Compound & Space group & System & Theory & Remark & Result \\
\hline
gamma-HMnO$_{2}$ & P2$_{1}$/c & point defect Cl$_{\mathrm{O}}$ (3-fold site), 1 out of 16 & GGA-PBEsol & doubtful: the moment doesn't fit the electron count, so bands are partly filled on this k-mesh & total magnetization of the cell 0.831 Bohr magnetons; maximum local spin moment 3.430 Bohr magnetons \\
C2 K2 Pd1 & P$\bar{3}$m1 & neutral point defect H$_{\mathrm{i}}$, 30-atom supercell & GGA-PBE & - & total magnetization of the cell 1 Bohr magnetons; maximum local spin moment 0.286 Bohr magnetons \\
N2 Si1 Zn1 & R3m & point defect O$_{\mathrm{N}}$ (next to 3 Si and 1 Zn), 1 out of 14 & PBEsol+D3(BJ) & doubtful & total magnetization of the cell 0.196 Bohr magnetons; maximum local spin moment 0.013 Bohr magnetons \\
rhombohedral perovskite LaCoO$_{3}$ & - & neutral point defect V$_{\mathrm{Co}}$, 40-atom supercell & HSEsol & doubtful & total magnetization of the cell 11 Bohr magnetons; maximum local spin moment 1.949 Bohr magnetons \\
N4 Sn3 & I4$_{1}$/amd & point defect In$_{\mathrm{Sn}}$ (6-fold site), 1 out of 12 & GGA-PBEsol & doubtful: the moment doesn't fit the electron count, so bands are partly filled on this k-mesh & total magnetization of the cell 0.746 Bohr magnetons; maximum local spin moment 0.074 Bohr magnetons \\
ordered AlAs$_{0.875}$Sb$_{0.125}$ & C2 & point defect Pb$_{\mathrm{Al}}$ (site 2 of 4), 1 out of 16 & r²SCAN & - & total magnetization of the cell 1 Bohr magnetons; maximum local spin moment 0.103 Bohr magnetons \\
ordered Mg$_{0.5}$Zn$_{0.5}$O & P3m1 & neutral point defect V$_{\mathrm{Mg}}$ (site 3 of 3), 36-atom supercell & vdW-DF & - & total magnetization of the cell 1.948 Bohr magnetons; maximum local spin moment 0.408 Bohr magnetons \\
alpha-cristobalite SiO$_{2}$ & - & neutral point defect H$_{\mathrm{i}}$, 24-atom supercell & optB88-vdW & - & total magnetization of the cell 1 Bohr magnetons; maximum local spin moment 0.373 Bohr magnetons \\
Al4 As5 Ga2 P1 & P3m1 & point defect Hg$_{\mathrm{Ga}}$ (site 1 of 2), 12.5% Hg-doped & GGA-PBEsol & doubtful: the moment doesn't fit the electron count, so bands are partly filled on this k-mesh & total magnetization of the cell 0.556 Bohr magnetons; maximum local spin moment 0.068 Bohr magnetons \\
Fe1 K1 Se2 & C2/c & neutral point defect V$_{\mathrm{Fe}}$, 32-atom supercell & r²SCAN & - & total magnetization of the cell 2 Bohr magnetons; maximum local spin moment 3.346 Bohr magnetons \\
wurtzite BN & - & neutral point defect V$_{\mathrm{B}}$, 48-atom supercell & GGA-PBEsol & - & total magnetization of the cell 3 Bohr magnetons; maximum local spin moment 0.425 Bohr magnetons \\
Ca1 F4 Mg1 & P4/mmm & point defect Ag$_{\mathrm{Ca}}$, 1 out of 4 & r²SCAN & - & total magnetization of the cell 0.999 Bohr magnetons; maximum local spin moment 0.596 Bohr magnetons \\
Al1 F4 Tl1 & I4/mcm & point defect O$_{\mathrm{F}}$ (1-fold site), 1 out of 16 & GGA-PBEsol & doubtful & total magnetization of the cell 1 Bohr magnetons \\
CuPt-ordered Ga$_{0.5}$Al$_{0.5}$As & - & neutral point defect V$_{\mathrm{As}}$ (next to 3 Al and 1 Ga), 28-atom supercell & GGA-PBE & doubtful & total magnetization of the cell 0.481 Bohr magnetons; maximum local spin moment 0.060 Bohr magnetons \\
Mg1 O3 Si1 & P$\bar{1}$ & point defect Cu$_{\mathrm{Mg}}$, 1 out of 6 & vdW-DF-C09 & - & total magnetization of the cell 1 Bohr magnetons; maximum local spin moment 0.606 Bohr magnetons \\
cubic SrTiO$_{3}$ & - & point defect N$_{\mathrm{O}}$, 1 out of 24 & PBEsol+U & - & total magnetization of the cell 1 Bohr magnetons; maximum local spin moment 0.524 Bohr magnetons \\